Compound; Space group; Case; Method; Remark; Result
ordered Na₀.₂₅Li₀.₇₅GaTe₂; #81; -; HSE06 hybrid DFT; -; theoretical Eg 2.46 eV
Sr₂GeTe₂S₂; #11; -; r2SCAN+rVV10; -; "bulk/shear modulus ratio 1.79; longitudinal speed of sound 3.66 km/s; sound velocity vT (shear mode) 2.07 km/s; vm 2.31 km/s; Debye temperature 224 K; theoretical minimum κL 0.46 W m⁻¹ K⁻¹"
Li₂HgZn₂SnS₆; #81; -; r2SCAN meta-GGA; -; cell volume per atom 21.7 Å^3/atom
zinc manganese gallium selenide (ZnMnGa₄Se₈); #81; -; r2SCAN+rVV10; -; "phonon contribution to the Helmholtz free energy (T = 50 K) 29 meV per atom; phonon contribution to the Helmholtz free energy (T = 100 K) 24 meV per atom; phonon contribution to the Helmholtz free energy (T = 200 K) 4 meV per atom; phonon contribution to the Helmholtz free energy (T = 298 K) -28 meV per atom; phonon contribution to the Helmholtz free energy (T = 600 K) -169 meV per atom; phonon contribution to the Helmholtz free energy (T = 1000 K) -415 meV per atom"
K2CuBr2Cl2; Fmmm; -; r2SCAN+rVV10; -; "n-type DOS effective mass 7.2 m_e; Nc at 300 K 4.8e+20 per cm³; ΔE to next CB (same spin) 2.77 eV; hole effective mass 2.2 m_e; DOS effective mass m*_DOS (holes) 6.1 m_e; effective valence band density of states (300 K) 3.8e+20 per cm³"
SrRhZn3; P4/nmm; -; r2SCAN meta-GGA; -; "Sr-4d N(EF) per eV per Sr atom 0.56; Rh-4d N(EF) per eV per Rh atom 0.28; Zn-3d N(EF) per eV per Zn atom 0.007"
V-Pd-Hg compound VPd₆Hg; #123; -; r2SCAN meta-GGA; -; net spin moment 0.00 Bohr magnetons per atom
actinium copper aluminum oxide (Ac₂CuAlO₆); #123; -; r2SCAN meta-GGA; -; "per-atom electron population of the occupied Ac(5f) states 0.4; mean energy of the filled actinium 5f states measured from the valence band edge -2.67 eV; per-atom electron population of the occupied O(2p) states 4.9; mean energy of the filled oxygen 2p states measured from the valence band edge -2.56 eV"
CaYbH₂Cl₂; #99; -; r2SCAN shifted to the HSE06 gap; -; "n⊥c (λ = 589 nm) 2.06; refractive index nc at 589 nm 2.00"
SrLa2O4; Fd-3m; O vacancy, in the growth that favours it most; r2SCAN with HSE06 band edges; further charges may be stable; defect formation energy E^f for a mid-gap Fermi level -1.20 eV
cesium lead chloride (Cs₄PbCl₆); #167; -; r2SCAN and r2SCAN+rVV10; -; largest ωLO among the polar modes 187 cm^-1
La-Pt-Au compound La₂PtAu; #38; -; r2SCAN meta-GGA; -; "average net Bader charge per La atom 1.50 e; average net Bader charge per Pt atom -1.60 e; average net Bader charge per Au atom -1.40 e"
gallium hafnium chloride (Ga₃HfCl₇); #8; -; r2SCAN + SOC; -; "valence-band spin splitting 0.00 meV; CB spin splitting 82 meV"
SrSnHgO₂Br₂; #8; -; r2SCAN meta-GGA; doubtful; orientationally averaged effective hole mass (harmonic average) 1.478 m_e
AgCuIn₂Te₂Se₂; #5; -; HSE06 + SOC; -; "intrinsic thermopower along the most conductive direction at 600 K -319 μV/K; intrinsic thermopower along the most conductive direction at 900 K -229 μV/K; undoped Seebeck coefficient along the second-best conducting direction at 600 K -456 μV/K; undoped Seebeck coefficient along the second-best conducting direction at 900 K -298 μV/K; intrinsic S at T = 600 K along the principal axis with the smallest σ -410 μV/K; intrinsic S at T = 900 K along the principal axis with the smallest σ -274 μV/K"
barium magnesium gallium nitride (BaMg₂Ga₂N₄); #8; -; r2SCAN meta-GGA; signs depend on the cell's orientation; "piezoelectric stress coefficient e11 -0.08 C/m2; piezoelectric stress coefficient e12 0.31 C/m2; piezoelectric stress coefficient e13 -0.05 C/m2; piezoelectric stress coefficient e15 0.07 C/m2; piezoelectric stress coefficient e24 -0.14 C/m2; piezoelectric stress coefficient e26 0.24 C/m2"
Hf-Cu-Zn compound HfCu₂Zn; #194; -; r2SCAN meta-GGA; -; "nearest-neighbour Cu–Zn distance 2.50 Å; nearest-neighbour Hf–Cu distance 2.66 Å"
La-In compound La₄In₅; #193; -; r2SCAN meta-GGA; -; ΔEf -0.56 eV/atom
aluminum iridium oxide (AlIrO₄); #65; -; r2SCAN meta-GGA; -; ΔEf -1.84 eV/atom
Sm-Cd compound SmCd₂; #191; -; r2SCAN meta-GGA; -; "shortest Cd–Cd bond length 2.86 Å; nearest-neighbour Sm–Cd distance 3.36 Å"
sodium barium yttrium chloride (NaBaYCl₆); #163; -; r2SCAN+rVV10; -; "magnitude of the Ba quadrupole coupling constant 2.15 MHz; highest pure quadrupole resonance frequency of barium 1.08 MHz; EFG Vzz (Y) 0.009 ×10²¹ V/m²; EFG asymmetry (Y) 0.00; EFG Vzz (Cl) 3.78 ×10²¹ V/m²; EFG asymmetry (Cl) 0.64"
ordered SnTe₀.₂Se₀.₈; #12; -; r2SCAN + SOC; The undoped crystal's own electrons and holes change the coefficient by 10 μV/K or more up to 10¹⁸ per cm³ at 300 K, up to 10¹⁹ at 600 K and up to 10²⁰ at 900 K, and the second set's often at heavier doping and lower temperature too. Those values, of which some even have their sign reversed, hang on the gap, and on giving electrons and holes the same relaxation time. r2SCAN usually makes a gap too narrow. HSE06 gives these bands a gap of 0.14 eV; "intrinsic Seebeck coefficient at 300 K -80 μV/K; intrinsic Seebeck coefficient at 600 K -28 μV/K; intrinsic Seebeck coefficient at 900 K 1 μV/K"
RbVO₂(SO₄); #19; -; r2SCAN meta-GGA; -; "average net Bader charge per Rb atom 0.92 e; average net Bader charge per V atom 2.30 e; average net Bader charge per S atom 4.04 e; average net Bader charge per O atom -1.21 e"
Ba2Au5Ga4; Fmmm; -; r2SCAN meta-GGA; -; "Ba-5d N(EF) per eV per Ba atom 0.63; Au-5d N(EF) per eV per Au atom 0.084; Ga-4s N(EF) per eV per Ga atom 0.072; Ga-4p N(EF) per eV per Ga atom 0.50"